At the DFT (r2SCAN) level, Ca2HoBiMn4O12 (space group Pm) shows a modulus of rigidity of 78 GPa and a modulus of elasticity of 207 GPa. According to DFT (r2SCAN), TaSi on amorphous Al2O3 (remark: a learned potential made the glass) has a work function Φ of the detached electrode of 4.335 eV and a work per unit area to separate the interface without relaxation of 1.455 J/m^2. According to DFT-PBEsol, rhombohedral LiAg2BiCl6 (space group R3) has a minimum optical phonon frequency ω_min at the Γ point (imaginary modes negative) of 35.48 cm-1, an orientationally averaged electronic relative permittivity εr,∞ of 4.414, an isotropically averaged refractive index n(λ → ∞) of 2.101 and a birefringence (ne − no) of -0.053. At the DFT (r2SCAN) level, Ba2PdGa7 (space group P4mm) shows a modulus of rigidity of 30 GPa and a modulus of elasticity of 77 GPa. At the r²SCAN+U level, Sr3Mn2O7 (space group I4/mmm) (at 300 K) shows a phonon frequency below which 50% of the heat is carried of 83 cm-1 and a phonon frequency below which 90% of the heat is carried of 344 cm-1. According to r²SCAN+U, monoclinic RbNp(PO4)2 (space group C2/m) has a calculated band gap of 1.75 eV. According to DFT (r2SCAN), hexagonal ScNi2Si (space group P6_3/mmc) has a stiffness coefficient c11 of 300 GPa, a stiffness coefficient c12 of 121 GPa, a stiffness coefficient c13 of 82.9 GPa, a stiffness coefficient c33 of 209 GPa and a stiffness coefficient c44 of 72.6 GPa. According to DFT (r2SCAN), Heusler Co2NbAl has a modulus of rigidity of 111 GPa and a modulus of elasticity of 281 GPa. According to r²SCAN+rVV10, Y6BiSe5 (space group C2/m) has a V/N of 24.9 Å3/atom. At the DFT (LDA) level, MgHf2Rh (space group P4mm) (at 6 GPa) shows a calculated band gap of 0.00 eV. According to hybrid DFT (HSE06), hexagonal Cs4K2BiP (space group P-6m2) has a calculated Eg^dir of 0.74 eV, a bandgap calculated with spin–orbit coupling (SOC) of 0.31 eV and a calculated direct gap Eg,dir with spin-orbit coupling included of 0.37 eV. According to optPBE-vdW, ZrPt2Ni (space group P4/mmm) has a ΘD (elastic) of 330.1 K. At the DFT (r2SCAN) level, tetragonal Sc3MgRh2 (space group P4/mmm) shows an interband imaginary permittivity ε″ at 3 eV of 8.3 and an interband imaginary permittivity ε″ at 5 eV of 9.3. According to r²SCAN+U, triclinic La3Mo2O10 (space group P1) has a stiffness coefficient c11 of 189 GPa, a stiffness coefficient c12 of 78.2 GPa, a stiffness coefficient c13 of 67.1 GPa, a stiffness coefficient c22 of 177 GPa, a stiffness coefficient c23 of 50.8 GPa and a stiffness coefficient c33 of 146 GPa. According to DFT (r2SCAN), triclinic Zn2Cd2Se2TeS (space group P1) has a formation energy from the elements of -0.75 eV/atom. According to rVV10, a nanosheet of rhombohedral Cu2MoCl6 (space group R3) (2 monolayers) has a cleavage energy of 0.34 J/m^2. According to DFT (r2SCAN), orthorhombic VIrB3 (space group Cmcm) has an interband imaginary permittivity ε″ at 3 eV of 22 and an interband imaginary permittivity ε″ at 5 eV of 8.8. According to r²SCAN with spin–orbit coupling, holes in the valence band of monoclinic C7H5KOS (space group C2/c) (remark: The holes are so heavy that they may hop rather than move in bands, which the calculation assumes) has a peak τ-scaled power factor σS²/τ at room temperature of 2.9 ×10¹⁰ W/(m K² s), a peak τ-scaled power factor σS²/τ at 600 K of 2.9 ×10¹⁰ W/(m K² s) and a peak τ-scaled power factor σS²/τ at 900 K of 3.2 ×10¹⁰ W/(m K² s). According to DFT (r2SCAN), hexagonal CaY2Ag6 (space group P6/mmm) (remark: metallic, and in good metals electrons carry most of the heat) has a ratio of bulk modulus to shear modulus of 3.60, a longitudinal sound velocity of 3.54 km/s, a transverse sound velocity of 1.59 km/s, a mean sound speed of 1.80 km/s, a Debye temperature TD of 190 K and a minimal lattice thermal conductivity (k_min) of 0.47 W/m-K. According to r²SCAN+U and HSE06, MgZn2Ti3O8 (space group C2/m) has a clamped-ion dielectric permittivity ε(∞) of 5.28, an ε_ion of 23.3, a real part of the refractive index of 2.30, a birefringence of 0.588, a normal-incidence reflectance below the band gap of 0.155 and an electronic polarizability volume of 21.4 Å³ per formula unit. According to r²SCAN+rVV10, Tl3Er2TmTe6 (space group C2/m) has an electron effective mass me* along the a direction of 0.36 m_0, a conduction-band effective mass along b of 0.37 m_0 and an electron effective mass perpendicular to the ab plane of 3.2 m_0. According to DFT (r2SCAN), monoclinic Ca2Rh2Zn3 (space group C2/m) has an unscreened intraband plasma energy of 4.39 eV, a minimum Drude plasma frequency over polarization directions of 3.50 eV, a lowest-energy plasmon of 11.12 eV, a localized surface plasmon resonance quality factor −ε1/ε2 at 633 nm of 0.48, a solar energy absorption of an opaque layer of 38 % and a VLT (10 nm film) of 37 %. At the r²SCAN+rVV10 level, tetragonal ordered GaSb0.75As0.25 (space group I-42m) shows a density of 5.56 g/cm³, a decomposition energy ΔEd (compound minus competing phases) of 15 meV/atom and an E_coh of 3.20 eV/atom. According to DFT (r2SCAN), monoclinic Zr2IrPd (space group P2_1/m) has a stiffness coefficient c46 of -6.5 GPa. According to r²SCAN+rVV10, rhombohedral Li2ReCl6 (space group R-3) has a Re-site μ_spin magnitude (incl. SOC) of 1.80 μB. According to r²SCAN+rVV10, the monoclinic Zn3Sb2 (1 0 0) surface (space group C2/m) (terminated by Zn over ZnSb) has a mean in-plane tensile surface stress of -0.1 N/m. According to r²SCAN+U, triclinic LiFeV(PO4)2(OH)2 (space group P1) has a net spin moment of 0.00 Bohr magnetons per atom. At the DFT (r2SCAN) level, orthorhombic CaZn2Ti2O7 (space group Imm2) (T = 300 K) shows a median phonon mean free path for heat conduction of 22 nm, a median velocity of the phonons responsible for heat conduction of 3.2 km/s and a median phonon lifetime (heat-carrying modes) of 6.4 ps. According to DFT (r2SCAN), tetragonal MgCoGa5 (space group P4/mmm) has an unscreened intraband plasma energy of 5.64 eV, a minimum Drude plasma frequency over polarization directions of 5.53 eV, a lowest-energy plasmon of 14.51 eV, a localized surface plasmon resonance quality factor −ε1/ε2 at 633 nm of 0.21, a solar energy absorption of an opaque layer of 32 % and a VLT (10 nm film) of 13 %. At the DFT (r2SCAN) level, trigonal ordered ScMg0.5Zn1.5 (space group P-3m1) shows a stiffness coefficient c11 of 154 GPa, a stiffness coefficient c12 of 43.2 GPa, a stiffness coefficient c13 of 29.6 GPa, a stiffness coefficient c33 of 167 GPa, a stiffness coefficient c44 of 40.9 GPa and a stiffness coefficient c14 of 21.2 GPa. At the r²SCAN+U level, monoclinic SrCrF5 (space group P2_1/c) shows an energy above the convex hull of 26 meV/atom and a density of 3.62 g/cm³. At the the Bethe-Salpeter equation (on r²SCAN's bands, from HSE06's gap) level, Ge2Si2O7 (space group C2/c) (gap: HSE06) shows a first bright exciton energy (based on the HSE06 gap) of 5.06 eV.